Calculated properties

- Ba(O2)F3 [P-1]: r²SCAN+rVV10 bulk over shear modulus 2.12, longitudinal sound speed 2.81 km/s, transverse sound speed 1.51 km/s, mean sound speed 1.69 km/s, Debye temperature 197 K, minimum lattice thermal conductivity 0.50 W/(m K)
- NiRuSi2 [P21]: r2SCAN (remark: metallic, and in good metals electrons carry most of the heat) bulk over shear modulus 2.17, longitudinal sound speed 7.06 km/s, transverse sound speed 3.77 km/s, mean sound speed 4.21 km/s, Debye temperature 548 K, minimum lattice thermal conductivity 1.6 W/(m K)
- As2SO6 [P21212]: r²SCAN+rVV10 bulk over shear modulus 2.06, longitudinal sound speed 3.58 km/s, transverse sound speed 1.94 km/s, mean sound speed 2.17 km/s, Debye temperature 268 K, minimum lattice thermal conductivity 0.72 W/(m K)
- Zn3Mn2Ta4O16 [P1]: r²SCAN+U bulk over shear modulus 2.83, longitudinal sound speed 4.99 km/s, transverse sound speed 2.45 km/s, mean sound speed 2.75 km/s, Debye temperature 362 K, minimum lattice thermal conductivity 1.1 W/(m K)